[r2SCAN] LaY5S6 (space group C2/m): Drude plasma frequency = 5.81 eV, root-mean-square Fermi velocity = 7.66 ×10⁵ m/s, ρ·λ = 11.9 ×10⁻¹⁶ Ω m², minimum plasma frequency = 5.72 eV, plasma frequency along the direction where it is highest = 5.93 eV, resistivity–mean free path product along the best axis = 11.6 ×10⁻¹⁶ Ω m²
[r2SCAN] ZrNiAg (space group P4/nmm): Drude plasma frequency = 4.01 eV, root-mean-square Fermi velocity = 5.42 ×10⁵ m/s, ρ·λ = 16.8 ×10⁻¹⁶ Ω m², minimum plasma frequency = 3.40 eV, plasma frequency along the direction where it is highest = 4.29 eV, resistivity–mean free path product along the best axis = 14.6 ×10⁻¹⁶ Ω m²
[r2SCAN] HoOs2 (space group P63/mmc): Drude plasma frequency = 4.03 eV, root-mean-square Fermi velocity = 3.25 ×10⁵ m/s, ρ·λ = 10.5 ×10⁻¹⁶ Ω m², minimum plasma frequency = 3.66 eV, plasma frequency along the direction where it is highest = 4.68 eV, resistivity–mean free path product along the best axis = 7.75 ×10⁻¹⁶ Ω m²
[r2SCAN] Nb3Mo2 (space group I4/mmm): Drude plasma frequency = 7.34 eV, root-mean-square Fermi velocity = 7.48 ×10⁵ m/s, ρ·λ = 7.10 ×10⁻¹⁶ Ω m², minimum plasma frequency = 6.40 eV, plasma frequency along the direction where it is highest = 7.76 eV, resistivity–mean free path product along the best axis = 6.35 ×10⁻¹⁶ Ω m²
[r2SCAN] Ir2Zn3 (space group C2/m): Drude plasma frequency = 4.40 eV, root-mean-square Fermi velocity = 4.95 ×10⁵ m/s, ρ·λ = 13.3 ×10⁻¹⁶ Ω m², minimum plasma frequency = 3.73 eV, plasma frequency along the direction where it is highest = 4.92 eV, resistivity–mean free path product along the best axis = 11.6 ×10⁻¹⁶ Ω m²
[r2SCAN] Ca3Mg2Au4 (space group C2/m): Drude plasma frequency = 4.24 eV, root-mean-square Fermi velocity = 5.73 ×10⁵ m/s, ρ·λ = 17.4 ×10⁻¹⁶ Ω m², minimum plasma frequency = 3.65 eV, plasma frequency along the direction where it is highest = 4.91 eV, resistivity–mean free path product along the best axis = 13.9 ×10⁻¹⁶ Ω m²
[r2SCAN] NbW6Mo (space group Cmmm): Drude plasma frequency = 7.07 eV, root-mean-square Fermi velocity = 9.08 ×10⁵ m/s, ρ·λ = 9.51 ×10⁻¹⁶ Ω m², minimum plasma frequency = 7.06 eV, plasma frequency along the direction where it is highest = 7.08 eV, resistivity–mean free path product along the best axis = 9.20 ×10⁻¹⁶ Ω m²
[r2SCAN+rVV10] Ba8SrAu6 (space group R-3): Drude plasma frequency = 1.55 eV, root-mean-square Fermi velocity = 2.80 ×10⁵ m/s, ρ·λ = 66.4 ×10⁻¹⁶ Ω m², minimum plasma frequency = 1.12 eV, plasma frequency along the direction where it is highest = 2.17 eV, resistivity–mean free path product along the best axis = 40.5 ×10⁻¹⁶ Ω m²
[r2SCAN] LaMn4Al8 (space group I4/mmm): Drude plasma frequency = 2.57 eV, root-mean-square Fermi velocity = 3.52 ×10⁵ m/s, ρ·λ = 27.6 ×10⁻¹⁶ Ω m², minimum plasma frequency = 2.42 eV, plasma frequency along the direction where it is highest = 2.86 eV, resistivity–mean free path product along the best axis = 21.3 ×10⁻¹⁶ Ω m²
[r2SCAN] NbNiSn (space group F-43m): Drude plasma frequency = 3.48 eV, root-mean-square Fermi velocity = 2.65 ×10⁵ m/s, ρ·λ = 11.4 ×10⁻¹⁶ Ω m²
[r2SCAN] BaTa2Nb2O6 (space group P4/mmm): Drude plasma frequency = 3.26 eV, root-mean-square Fermi velocity = 5.49 ×10⁵ m/s, ρ·λ = 26.1 ×10⁻¹⁶ Ω m², minimum plasma frequency = 2.94 eV, plasma frequency along the direction where it is highest = 3.41 eV, resistivity–mean free path product along the best axis = 25.5 ×10⁻¹⁶ Ω m²
[r2SCAN] Mg2TiPt9 (space group P4/mmm): Drude plasma frequency = 4.78 eV, root-mean-square Fermi velocity = 4.15 ×10⁵ m/s, ρ·λ = 9.74 ×10⁻¹⁶ Ω m², minimum plasma frequency = 4.26 eV, plasma frequency along the direction where it is highest = 5.02 eV, resistivity–mean free path product along the best axis = 8.84 ×10⁻¹⁶ Ω m²
[r2SCAN] La4Sn2N (space group P21/m): Drude plasma frequency = 0.91 eV, root-mean-square Fermi velocity = 2.30 ×10⁵ m/s, ρ·λ = 144 ×10⁻¹⁶ Ω m², minimum plasma frequency = 0.67 eV, plasma frequency along the direction where it is highest = 1.08 eV, resistivity–mean free path product along the best axis = 117 ×10⁻¹⁶ Ω m²
[r2SCAN] Y6As2P3Se (space group C2/m): Drude plasma frequency = 3.29 eV, root-mean-square Fermi velocity = 7.76 ×10⁵ m/s, ρ·λ = 36.4 ×10⁻¹⁶ Ω m², minimum plasma frequency = 2.85 eV, plasma frequency along the direction where it is highest = 3.60 eV, resistivity–mean free path product along the best axis = 31.6 ×10⁻¹⁶ Ω m²
[r2SCAN] HfTi5Zn6 (space group Immm): Drude plasma frequency = 1.64 eV, root-mean-square Fermi velocity = 2.50 ×10⁵ m/s, ρ·λ = 48.2 ×10⁻¹⁶ Ω m², minimum plasma frequency = 1.40 eV, plasma frequency along the direction where it is highest = 1.83 eV, resistivity–mean free path product along the best axis = 38.9 ×10⁻¹⁶ Ω m²
[r2SCAN] FePt8Zn2 (space group C2/m): Drude plasma frequency = 3.43 eV, root-mean-square Fermi velocity = 2.81 ×10⁵ m/s, ρ·λ = 14.5 ×10⁻¹⁶ Ω m², minimum plasma frequency = 3.33 eV, plasma frequency along the direction where it is highest = 3.54 eV, resistivity–mean free path product along the best axis = 13.3 ×10⁻¹⁶ Ω m²
[r2SCAN] Sc6CuIn5 (space group Cmmm): Drude plasma frequency = 3.09 eV, root-mean-square Fermi velocity = 4.02 ×10⁵ m/s, ρ·λ = 23.6 ×10⁻¹⁶ Ω m², minimum plasma frequency = 2.49 eV, plasma frequency along the direction where it is highest = 3.45 eV, resistivity–mean free path product along the best axis = 20.5 ×10⁻¹⁶ Ω m²
[r2SCAN] Ca3Cu4Sn7 (space group C2/m): Drude plasma frequency = 3.98 eV, root-mean-square Fermi velocity = 6.74 ×10⁵ m/s, ρ·λ = 22.2 ×10⁻¹⁶ Ω m², minimum plasma frequency = 3.29 eV, plasma frequency along the direction where it is highest = 4.79 eV, resistivity–mean free path product along the best axis = 15.8 ×10⁻¹⁶ Ω m²
[r2SCAN] CoNi2 (space group C2/m): Drude plasma frequency = 6.50 eV, root-mean-square Fermi velocity = 4.54 ×10⁵ m/s, ρ·λ = 7.28 ×10⁻¹⁶ Ω m², minimum plasma frequency = 6.20 eV, plasma frequency along the direction where it is highest = 6.84 eV, resistivity–mean free path product along the best axis = 6.19 ×10⁻¹⁶ Ω m²
[r2SCAN] Nb3VRu (space group C2/m): Drude plasma frequency = 5.02 eV, root-mean-square Fermi velocity = 5.07 ×10⁵ m/s, ρ·λ = 10.9 ×10⁻¹⁶ Ω m², minimum plasma frequency = 4.18 eV, plasma frequency along the direction where it is highest = 6.03 eV, resistivity–mean free path product along the best axis = 7.53 ×10⁻¹⁶ Ω m²
[r2SCAN] Sc4SbPSe2 (space group P2/m): Drude plasma frequency = 3.77 eV, root-mean-square Fermi velocity = 5.02 ×10⁵ m/s, ρ·λ = 18.3 ×10⁻¹⁶ Ω m², minimum plasma frequency = 3.20 eV, plasma frequency along the direction where it is highest = 4.04 eV, resistivity–mean free path product along the best axis = 15.8 ×10⁻¹⁶ Ω m²
[r2SCAN] Ta2VGa2 (space group P4/mbm): Drude plasma frequency = 3.46 eV, root-mean-square Fermi velocity = 4.36 ×10⁵ m/s, ρ·λ = 18.9 ×10⁻¹⁶ Ω m², minimum plasma frequency = 3.20 eV, plasma frequency along the direction where it is highest = 3.94 eV, resistivity–mean free path product along the best axis = 14.0 ×10⁻¹⁶ Ω m²
[r2SCAN] ZrNi9Sb2 (space group P4/mmm): Drude plasma frequency = 2.69 eV, root-mean-square Fermi velocity = 2.40 ×10⁵ m/s, ρ·λ = 17.7 ×10⁻¹⁶ Ω m², minimum plasma frequency = 1.19 eV, plasma frequency along the direction where it is highest = 3.19 eV, resistivity–mean free path product along the best axis = 12.8 ×10⁻¹⁶ Ω m²
[r2SCAN] La2NiN (space group Cmcm): Drude plasma frequency = 3.37 eV, root-mean-square Fermi velocity = 4.17 ×10⁵ m/s, ρ·λ = 19.4 ×10⁻¹⁶ Ω m², minimum plasma frequency = 1.63 eV, plasma frequency along the direction where it is highest = 4.35 eV, resistivity–mean free path product along the best axis = 11.8 ×10⁻¹⁶ Ω m²
[r2SCAN+rVV10] BaScBi2 (space group C2/m): Drude plasma frequency = 2.80 eV, root-mean-square Fermi velocity = 6.41 ×10⁵ m/s, ρ·λ = 49.9 ×10⁻¹⁶ Ω m², minimum plasma frequency = 0.74 eV, plasma frequency along the direction where it is highest = 4.64 eV, resistivity–mean free path product along the best axis = 21.2 ×10⁻¹⁶ Ω m²
[r2SCAN] PdAuZn (space group I4mm): Drude plasma frequency = 7.05 eV, root-mean-square Fermi velocity = 9.49 ×10⁵ m/s, ρ·λ = 10.3 ×10⁻¹⁶ Ω m², minimum plasma frequency = 6.81 eV, plasma frequency along the direction where it is highest = 7.50 eV, resistivity–mean free path product along the best axis = 10.2 ×10⁻¹⁶ Ω m²
[r2SCAN] Sc3Ni4As4 (space group Immm): Drude plasma frequency = 2.63 eV, root-mean-square Fermi velocity = 3.33 ×10⁵ m/s, ρ·λ = 26.3 ×10⁻¹⁶ Ω m², minimum plasma frequency = 2.00 eV, plasma frequency along the direction where it is highest = 2.92 eV, resistivity–mean free path product along the best axis = 22.7 ×10⁻¹⁶ Ω m²
[r2SCAN] Mg5Pt6In (space group Immm): Drude plasma frequency = 6.54 eV, root-mean-square Fermi velocity = 11.6 ×10⁵ m/s, ρ·λ = 13.6 ×10⁻¹⁶ Ω m², minimum plasma frequency = 5.52 eV, plasma frequency along the direction where it is highest = 8.08 eV, resistivity–mean free path product along the best axis = 8.95 ×10⁻¹⁶ Ω m²
[r2SCAN] Ca6PdAu5 (space group Cmmm): Drude plasma frequency = 6.03 eV, root-mean-square Fermi velocity = 7.16 ×10⁵ m/s, ρ·λ = 10.6 ×10⁻¹⁶ Ω m², minimum plasma frequency = 6.01 eV, plasma frequency along the direction where it is highest = 6.05 eV, resistivity–mean free path product along the best axis = 10.4 ×10⁻¹⁶ Ω m²
[r2SCAN] NbFe4B2 (space group Cmmm): Drude plasma frequency = 4.30 eV, root-mean-square Fermi velocity = 4.54 ×10⁵ m/s, ρ·λ = 13.4 ×10⁻¹⁶ Ω m², minimum plasma frequency = 4.09 eV, plasma frequency along the direction where it is highest = 4.45 eV, resistivity–mean free path product along the best axis = 11.8 ×10⁻¹⁶ Ω m²
[r2SCAN] MoPt6Cu (space group P4/mmm): Drude plasma frequency = 3.82 eV, root-mean-square Fermi velocity = 3.63 ×10⁵ m/s, ρ·λ = 13.7 ×10⁻¹⁶ Ω m², minimum plasma frequency = 3.45 eV, plasma frequency along the direction where it is highest = 3.99 eV, resistivity–mean free path product along the best axis = 12.8 ×10⁻¹⁶ Ω m²
[r2SCAN] CaIr4Si3 (space group P4/mmm): Drude plasma frequency = 5.10 eV, root-mean-square Fermi velocity = 6.78 ×10⁵ m/s, ρ·λ = 13.8 ×10⁻¹⁶ Ω m², minimum plasma frequency = 4.72 eV, plasma frequency along the direction where it is highest = 5.28 eV, resistivity–mean free path product along the best axis = 13.4 ×10⁻¹⁶ Ω m²